First-principles data

With r2SCAN meta-GGA, we obtain for Hf4Ir7Si6 (Im-3m) a ħω_p (intraband, unscreened) of 2.40 eV, a lowest plasmon frequency of 0.50 eV, an interband absorption onset energy of 1.02 eV, a transparency bandwidth above the plasmon resonance of 0.52 eV, a solar absorptance of an opaque sample of 54 % and a visible light transmission (VLT) through a 10 nm film of 20 %.

Calculations on Pd3Hf2Sc (P4/mmm, tetragonal) with r2SCAN meta-GGA yield a ħω_p (intraband, unscreened) of 5.50 eV, a lowest of the three principal unscreened plasma energies of 4.28 eV, a lowest plasmon frequency of 11.54 eV, a quasi-static Q_LSPR (−ε1/ε2) at 633 nm of 0.92, a solar absorptance of an opaque sample of 36 % and a visible light transmission (VLT) through a 10 nm film of 54 %.

Calculations on Ti3CTe (Cmcm, orthorhombic) with r2SCAN meta-GGA yield a ħω_p (intraband, unscreened) of 2.18 eV, a lowest of the three principal unscreened plasma energies of 1.59 eV, a lowest plasmon frequency of 18.62 eV, a quasi-static Q_LSPR (−ε1/ε2) at 633 nm of 0.01, a solar absorptance of an opaque sample of 46 % and a visible light transmission (VLT) through a 10 nm film of 31 %.

With r2SCAN meta-GGA, we obtain for AlCuPt2 (P4/mmm, tetragonal) a ħω_p (intraband, unscreened) of 4.37 eV, a lowest of the three principal unscreened plasma energies of 3.84 eV, a lowest plasmon frequency of 18.61 eV, a quasi-static Q_LSPR (−ε1/ε2) at 633 nm of 0.23, a solar absorptance of an opaque sample of 38 % and a visible light transmission (VLT) through a 10 nm film of 22 %.

With r2SCAN meta-GGA, we obtain for AuRh2Ti2 (P4/mbm, tetragonal) a ħω_p (intraband, unscreened) of 3.86 eV, a lowest of the three principal unscreened plasma energies of 3.70 eV, a lowest plasmon frequency of 11.02 eV, a solar absorptance of an opaque sample of 43 %, a visible light transmission (VLT) through a 10 nm film of 19 % and a width of the energy range where the principal components of Re ε differ in sign of 0.00 eV.

With r2SCAN meta-GGA, we obtain for Ir2MgGe (P4/mmm, tetragonal) a ħω_p (intraband, unscreened) of 4.29 eV, a lowest of the three principal unscreened plasma energies of 4.03 eV, a lowest plasmon frequency of 19.90 eV, a solar absorptance of an opaque sample of 45 %, a visible light transmission (VLT) through a 10 nm film of 26 % and a width of the energy range where the principal components of Re ε differ in sign of 0.00 eV.

Calculations on Sr2Pd3Sn4 (Fmmm) with r2SCAN meta-GGA yield a ħω_p (intraband, unscreened) of 3.85 eV, a lowest of the three principal unscreened plasma energies of 3.48 eV, a lowest plasmon frequency of 12.24 eV, a quasi-static Q_LSPR (−ε1/ε2) at 633 nm of 0.24, a solar absorptance of an opaque sample of 40 % and a visible light transmission (VLT) through a 10 nm film of 25 %.

With r2SCAN meta-GGA, we obtain for Zn5Rh2Mg5 (C2/m, monoclinic) a ħω_p (intraband, unscreened) of 5.40 eV, a lowest of the three principal unscreened plasma energies of 3.53 eV, a lowest plasmon frequency of 12.86 eV, a quasi-static Q_LSPR (−ε1/ε2) at 633 nm of 0.14, a solar absorptance of an opaque sample of 34 % and a visible light transmission (VLT) through a 10 nm film of 21 %.

Calculations on AlZnNi3Y (P2/m, monoclinic) with r2SCAN meta-GGA yield a ħω_p (intraband, unscreened) of 4.88 eV, a lowest of the three principal unscreened plasma energies of 4.42 eV, a lowest plasmon frequency of 14.41 eV, a quasi-static Q_LSPR (−ε1/ε2) at 633 nm of 0.44, a solar absorptance of an opaque sample of 35 % and a visible light transmission (VLT) through a 10 nm film of 30 %.

Calculations on Au4In2Ga (Cmcm) with r2SCAN meta-GGA yield a ħω_p (intraband, unscreened) of 5.23 eV, a lowest of the three principal unscreened plasma energies of 4.59 eV, a lowest plasmon frequency of 8.39 eV, a quasi-static Q_LSPR (−ε1/ε2) at 633 nm of 1.1, a solar absorptance of an opaque sample of 23 % and a visible light transmission (VLT) through a 10 nm film of 24 %.

With r2SCAN meta-GGA, we obtain for Rh6ZrU (P4/mmm, tetragonal) a ħω_p (intraband, unscreened) of 4.82 eV, a lowest of the three principal unscreened plasma energies of 4.45 eV, a lowest plasmon frequency of 10.70 eV, a quasi-static Q_LSPR (−ε1/ε2) at 633 nm of 0.00, a solar absorptance of an opaque sample of 40 % and a visible light transmission (VLT) through a 10 nm film of 23 %.

With r2SCAN meta-GGA, we obtain for Pt6PdB3 (P1, triclinic) a ħω_p (intraband, unscreened) of 3.29 eV, a lowest of the three principal unscreened plasma energies of 2.93 eV, a lowest plasmon frequency of 21.73 eV, a quasi-static Q_LSPR (−ε1/ε2) at 633 nm of 0.05, a solar absorptance of an opaque sample of 40 % and a visible light transmission (VLT) through a 10 nm film of 23 %.